First-principles data

Calculations on Cr(110) on Ti-ended Ti2GaC(0001) (211 MAX structure) with r2SCAN+rVV10 yield a work of separation of 4.29 J/m², a work of adhesion (at most twice the metal's surface energy) of 4.29 J/m² and a spacing of 2.42 Å.

With B3PW91, we obtain for PdCs2H4 (space group P4_2/mnm) a computed band gap of 4.6 eV.